DFT results

According to r²SCAN+rVV10, Pt3BrCl5 [P2_1] has a unit cell volume (18 atoms) of 419.8 Å³.

According to GGA-PBE, C54 TiGe2 has a unit cell volume of 392.0 Å³ and a number of atoms in the cell of 24.

According to r²SCAN, BaMo2TeO9 [P21] has a unit cell volume of 368.9 Å³ and a number of atoms in the cell of 26.

According to TM, ScPt2Cd [P4/mmm] has a unit cell volume (4 atoms) of 68.29 Å³.

At the r²SCAN+U level, Ti2GdLaO7 [P2_1] shows a unit cell volume of 544.3 Å³ and a number of formula units Z of 4.

At the HSE level, WPbBa2O6 [C2/m] shows a unit cell volume of 322.4 Å³, a number of atoms in the cell of 20 and a volume per atom of 16.12 Å³.

According to HSE, PtPdF8 [Imm2] has a unit cell volume of 263.7 Å³ and a number of formula units Z of 2.

According to GGA-PBE, zinc-blende ZnSe has a unit cell volume of 193.9 Å³ and a number of formula units Z of 4.

At the WC level, AlInSb2 [P3m1] shows a unit cell volume of 127.1 Å³ and a number of formula units Z of 1.

According to r²SCAN+rVV10, Mg2SiTe4 [I-42m] has a unit cell volume (14 atoms) of 474.7 Å³ and a volume per atom of 33.91 Å³.

According to r²SCAN, RbBiTi2O6 [R3m] has a unit cell volume (hexagonal axes, 30 atoms) of 386.1 Å³.

According to r²SCAN, Ti2CuSe4 [C2/m] has a unit cell volume of 274.3 Å³ and a number of formula units Z of 2.